Calculated properties

Y2MnO2Se2 [P-4m2, No. 115] | DFT-r2SCAN | largest on-site spin moment (sphere-integrated): 4.19 μ_B